Computed values

At the HSE06 hybrid DFT level, 36H-SiC ([0001] axis strained uniaxially by +1.5%) shows a calculated smallest direct gap of 3.932 eV, an energy relative to the unstrained cell of 4.022 meV/atom and a uniaxial stress, positive in tension of 8.289 GPa. When unstrained SiC (cubic, F-43m) is measured, the smallest direct gap is 6.0 eV (300 K). At the WC level, Ca3VO4 [P2/c] shows a calculated band gap of 1.31 eV. At the DFT (PBEsol) level, trigonal VTa2Na9Te12 [P3m1, trigonal] shows a volume of 30.3 Å³ per atom. At the r2SCAN meta-GGA level, hexagonal Bi2PdTi6 [P-62m, hexagonal] shows an electrons per atom (filled shells, Ti 3d) of 2.9, a band centre from the Fermi level (filled shells, Ti 3d) of -1.46 eV, an electrons per atom (filled shells, Pd 4d) of 9.0, a band centre from the Fermi level (filled shells, Pd 4d) of -4.47 eV, an electrons per atom (filled shells, Bi 6s) of 1.6 and a band centre from the Fermi level (filled shells, Bi 6s) of -12.05 eV. According to r2SCAN meta-GGA, orthorhombic IrMo2B2 [Pnnm, orthorhombic] (remark: metallic, and in good metals electrons carry most of the heat) has a bulk over shear modulus of 2.09, a longitudinal sound speed of 6.66 km/s, a transverse sound speed of 3.60 km/s, a mean sound speed of 4.02 km/s, a Debye temperature of 535 K and a minimum lattice thermal conductivity of 1.5 W/(m K). At the HSE06+D3 level, trigonal Sc2C [P-3m1, trigonal] (remark: the magnetic order is undecided) shows a largest atomic moment of 0.08 μB, a magnetisation of 0.00 T and a lead of parallel spins over the best other order of -17 meV per magnetic atom. According to r2SCAN meta-GGA, hexagonal V4HfS8 [P63/mmc, hexagonal] has a cohesive energy with spin-orbit coupling of 4.95 eV/atom. According to r2SCAN meta-GGA, monoclinic AlZn4Sc [C2/m, monoclinic] has a width of hyperbolic range of 0.00 eV and a mean interband ε2 from 800 to 2500 nm of 31. At the r2SCAN meta-GGA level, monoclinic TiP4O12 [C2/c, monoclinic] shows an energy above hull of 23 meV/atom, a cohesive energy of 5.51 eV/atom and a density of 2.82 g/cm³. According to r2SCAN shifted to the HSE06 gap, tetragonal Ba3GeO5 [I4/mcm, tetragonal] has an onset of direct absorption at 1 per μm of 5.26 eV, a calculated onset above band gap of 0.70 eV, an onset of direct absorption at 10 per μm of 6.27 eV, a direct absorption at 589 nm of 0.00 per μm and an efficiency of an ideal solar cell 0.5 μm thick by direct absorption of 0.0 %. According to r2SCAN+DMFT at 600 K, paramagnetic, monoclinic V2CrO7 [C2/c, monoclinic] (double counting: following, bands: r2scan, kelvin: 600) has a paramagnet's gap by DMFT of 0.0 eV, a lasting local moment by DMFT of 1.96 μB and an instantaneous local moment by DMFT of 2.34 μB. According to r2SCAN+rVV10, monoclinic ULi2Rb2Se4 [C2/m, monoclinic] has an electrons per atom (filled shells, Rb 4p) of 6.0, a band centre from the valence band top (filled shells, Rb 4p) of -11.23 eV, an electrons per atom (filled shells, U 6d) of 2.4, an electrons per atom (filled shells, U 5f) of 2.9, a band centre from the valence band top (filled shells, U 5f) of -0.62 eV and an electrons per atom (filled shells, Se 4p) of 4.9. At the MVS level, the point defect Mg_Zn (next to 3 S and 1 Te) in rhombohedral Zn3S2Te [R3m, rhombohedral] (1-in-12 replacement) shows a calculated widest gap near the Fermi level of 1.602 eV and a calculated gap between filled and empty levels of 1.602 eV. According to r2SCAN meta-GGA, orthorhombic PtRhNi14 [Amm2, orthorhombic] has a field gradient Vzz (Rh) of 1.66 ×10²¹ V/m². At the r2SCAN+rVV10 level, Cs2AgSb [Cmcm] shows a nearest neighbours (Ag–Sb) of 2.69 Å and a nearest neighbours (Cs–Ag) of 3.88 Å. According to HSE06 hybrid DFT, triclinic AlInCu2SeS3 [P1, triclinic] has a volume of 20.9 Å³ per atom.